- Bi2O2(SeO4) [Ccce], V on Bi's site: HSE06 (2+/0) defect level above the top of the valence band 1.30 eV, (2+/0) defect level below the bottom of the conduction band 2.23 eV, (0/−) defect level above the top of the valence band 2.21 eV, (0/−) defect level below the bottom of the conduction band 1.32 eV, (−/2−) defect level above the top of the valence band 2.28 eV, (−/2−) defect level below the bottom of the conduction band 1.25 eV
- NaErS2 (sodium erbium sulfide) [R-3m], Cl substituting for S (Cl_S): HSE06 (remark: further charges may be stable; 4f levels left out) (+/0) defect level above the top of the valence band 3.20 eV, (+/0) defect level below the bottom of the conduction band 0.05 eV
- LaLuO3 [Pnma], Zr on La's site: r2SCAN with HSE06 band edges (+/0) defect level above the top of the valence band 4.79 eV, (+/0) defect level below the bottom of the conduction band 1.58 eV, (2−/3−) defect level above the top of the valence band 5.59 eV, (2−/3−) defect level below the bottom of the conduction band 0.77 eV
- BaAg2O2 (barium silver oxide) [I41/amd], K substituting for Ba (K_Ba): HSE06 (0/−) defect level above the top of the valence band 0.06 eV, (0/−) defect level below the bottom of the conduction band 3.00 eV
- CdTe (cadmium telluride), Cu substituting for Cd (Cu_Cd): r2SCAN+rVV10 with HSE06 band edges (remark: further charges may be stable) (0/−) defect level above the top of the valence band 0.52 eV, (0/−) defect level below the bottom of the conduction band 1.05 eV; vs measured: CdTe (F-43m): defect level above the valence band 0.15 eV (for Cu, acceptor, photoluminescence)
- HfZrO4 [Pc], Y on Hf's site next to a vacancy of O, an ordered alloy: HSE06 (+/0) defect level above the top of the valence band 3.88 eV, (+/0) defect level below the bottom of the conduction band 1.71 eV, (0/−) defect level above the top of the valence band 4.31 eV, (0/−) defect level below the bottom of the conduction band 1.27 eV, (−/3−) defect level above the top of the valence band 5.29 eV, (−/3−) defect level below the bottom of the conduction band 0.29 eV
- K2LiGaF6 [Fm-3m], O on F's site: HSE06 (+/0) defect level above the top of the valence band 1.67 eV, (+/0) defect level below the bottom of the conduction band 7.36 eV, (0/−) defect level above the top of the valence band 4.60 eV, (0/−) defect level below the bottom of the conduction band 4.43 eV
- LiScO2 (lithium scandium oxide) [I41/amd], H at an interstitial site (H_i): r2SCAN with HSE06 band edges (+/−) defect level above the top of the valence band 4.31 eV, (+/−) defect level below the bottom of the conduction band 1.44 eV
- dehydroxylated pyrophyllite (Al2Si4O11), H at an interstitial site (H_i): DD-RSH-CAM (+/−) defect level above the top of the valence band 6.17 eV, (+/−) defect level below the bottom of the conduction band 2.96 eV
- Sc2W3O12 (scandium tungsten oxide) [Pbcn], vanadium substituting for Sc: DD-RSH-CAM (remark: further charges may be stable) (2+/+) defect level above the top of the valence band 0.70 eV, (2+/+) defect level below the bottom of the conduction band 7.55 eV, (+/0) defect level above the top of the valence band 2.90 eV, (+/0) defect level below the bottom of the conduction band 5.36 eV, (0/−) defect level above the top of the valence band 6.56 eV, (0/−) defect level below the bottom of the conduction band 1.69 eV
- wurtzite-stannite Cu2HgGeS4, Sb substituting for Ge (Sb_Ge): HSE06 (+/0) defect level above the top of the valence band 0.97 eV, (+/0) defect level below the bottom of the conduction band 0.21 eV
- Cs3ZnH5 (cesium zinc hydride) [I4/mcm], H-site vacancy (V_H), Wyckoff 4c, x = 0, y = 0, z = 0: r2SCAN with HSE06 band edges (remark: further charges may be stable) (+/0) defect level above the top of the valence band 2.38 eV, (+/0) defect level below the bottom of the conduction band 1.33 eV
- Ba2DySbO6 [Fm-3m], Dy-site vacancy (V_Dy): HSE06 (remark: 4f levels left out) (+/0) defect level above the top of the valence band 1.12 eV, (+/0) defect level below the bottom of the conduction band 4.51 eV, (0/3−) defect level above the top of the valence band 1.26 eV, (0/3−) defect level below the bottom of the conduction band 4.38 eV
- monoclinic ZrO2 [P21/c], Al-Al pair (Al_Zr–Al_Zr): r²SCAN (remark: the host may rearrange around Al_Zr–Al_Zr(+1); a lower state of Al_Zr–Al_Zr(+1) may be missing) (+/0) defect level above the top of the valence band 0.31 eV
- DyAl3Cl12 (dysprosium aluminum chloride) [P3112], Mg substituting for Al (Mg_Al), 3b: 0.93, 0.07, 5/6: r2SCAN+rVV10 with HSE06 band edges (remark: further charges may be stable; 4f levels left out) (0/−) defect level above the top of the valence band 1.78 eV, (0/−) defect level below the bottom of the conduction band 3.92 eV
- Cu2ZnSiTe3S [Cm], Mg substituting for Cu (Mg_Cu): r2SCAN with HSE06 band edges (+/0) defect level above the top of the valence band 1.08 eV, (+/0) defect level below the bottom of the conduction band 0.02 eV